According to DFT (r2SCAN), tetragonal Ge2Si in I41/amd ((110) plane strained biaxially by +2%) has an E_strain of 7.825 meV/atom and a mean biaxial stress (tension positive) of 2.921 GPa.
According to MACE-MPA-0 (machine-learned potential), hexagonal diamond Sn in P63/mmc ((0001) plane strained biaxially by -1%) has an E_strain of 1.615 meV/atom and a mean biaxial stress (tension positive) of -0.738 GPa.
At the DFT (r2SCAN) level, cubic NbPtGa in F-43m (ε_[001] = -1%, uniaxial) shows an E_strain of 0.859 meV/atom and a uniaxial normal stress (compression negative) of -1.434 GPa.
According to r²SCAN+D3(BJ), monoclinic AgAuCl4 in C2/c ((001) plane strained biaxially by +1%) has an E_strain of 0.235 meV/atom and a mean biaxial stress (tension positive) of 0.153 GPa.
According to PET-OMAD-S (machine-learned potential), H4Hg2N2BrCl in Pmm2 (-2.4% biaxial strain in the (001) plane) has an E_strain of 2.604 meV/atom and a mean biaxial stress (tension positive) of -1.113 GPa.
According to optB86b-vdW, rhombohedral Sb2S2Te in R-3m ((0001) plane strained biaxially by +1.5%) has an E_strain of 3.098 meV/atom and a mean biaxial stress (tension positive) of 1.231 GPa.
At the DFT (r2SCAN) level, tetragonal Ba2InO3Br in P4/nmm ((001) plane strained biaxially by +2%) shows an E_strain of 7.139 meV/atom and a mean biaxial stress (tension positive) of 2.760 GPa.
According to PET-OMat-S (machine-learned potential), monoclinic Pb2Sn2HgS5 in Cm ((001) plane strained biaxially by +1%) has an E_strain of 0.738 meV/atom and a mean biaxial stress (tension positive) of 0.435 GPa.
According to DFT (PBEsol), tetragonal Mn2CoInN in P4/mmm ((001) plane strained biaxially by +2%) (remark: doubtful) has an E_strain of 11.00 meV/atom.
According to non-SCC DFTB (tight binding), high quartz (SiO2) (ε_[0001] = -2.4%, uniaxial) has an E_strain of 2.207 meV/atom and a uniaxial normal stress (compression negative) of -2.193 GPa.
According to DFT (PBEsol), monoclinic Ba5SnS6 in C2/m ((100) plane strained biaxially by -1.5%) has an E_strain of 3.146 meV/atom and a mean biaxial stress (tension positive) of -1.067 GPa.
According to MACE-MPA-0 (machine-learned potential), K3Na2AuO2Te in P-4m2 (+2% biaxial strain in the (001) plane, other dimensions held) has an E_strain of 3.490 meV/atom and a mean biaxial stress (tension positive) of 0.946 GPa.